Simulation summary

We ran vdW-DF-cx on 1T-GeI2 and found that its unit cell volume (3 atoms) is 104.5 Å³.
We ran r2SCAN meta-GGA on C1 Hf1 Nb1 (Fmmm) and found that its unit cell volume is 330.2 Å³, its number of atoms in the cell is 24 and its volume per atom is 13.76 Å³.
When Bi2 Pd6 Sn1 (I4mm) is calculated with r2SCAN meta-GGA, the unit cell volume is 347.8 Å³, the number of formula units Z is 2 and the volume per atom is 19.32 Å³.
When B2 Hf1 Pb1 Se6 (R-3) is calculated with DFT (PBEsol), the unit cell volume (hexagonal axes) is 737.0 Å³, the number of atoms in the cell is 30 and the volume per atom is 24.57 Å³.
When WGeTa (I4mm) is calculated with DFT (PBEsol), the unit cell volume is 95.53 Å³ and the number of atoms in the cell is 6.
When Al3 As3 In1 P1 (Amm2) is calculated with GFN1-xTB (tight binding), the unit cell volume is 361.2 Å³ and the number of formula units Z is 2.
When Br1 Hg1 Lu1 Se1 (Cmcm) is calculated with r2SCAN+D4, the unit cell volume (32 atoms) is 1003 Å³.
When Hf1 Ir1 Pt1 Zn1 (I-4m2) is calculated with r2SCAN meta-GGA, the unit cell volume (Z = 2) is 125.4 Å³.
We ran HISS on Na2MgZrTe4 (P2/m) and found that its unit cell volume (8 atoms) is 232.2 Å³.
When Cu1 Rh2 Zr1 (P4/mmm) is calculated with DFT (PBEsol), the unit cell volume (4 atoms) is 57.93 Å³.
When Ga3AlB2N6 (Cm) is calculated with PET-MAD-S 1.6 (machine-learned potential), the unit cell volume (24 atoms) is 222.7 Å³.
When Mg2 O8 Ta3 (C2/m) is calculated with DFT (PBEsol) (remark: doubtful: the cell isn't fully relaxed), the unit cell volume is 304.5 Å³, the number of formula units Z is 2 and the volume per atom is 11.71 Å³.
When Ba1 Pd2 (P6/mmm) is calculated with PET-OMat-S (machine-learned potential), the unit cell volume (Z = 1) is 80.91 Å³.
When Zn4S3Se (Pmm2) is calculated with DFT (PBEsol), the unit cell volume (8 atoms) is 159.7 Å³.
When Au1 I6 Tl1 (C2/m) is calculated with MACE-MPA-0 (machine-learned potential), the unit cell volume is 747.0 Å³, the number of formula units Z is 2 and the volume per atom is 46.69 Å³.
When Cs1 Cu1 Hf1 S1 Te2 (Cmcm) is calculated with r2SCAN+rVV10, the unit cell volume is 678.7 Å³ and the number of formula units Z is 4.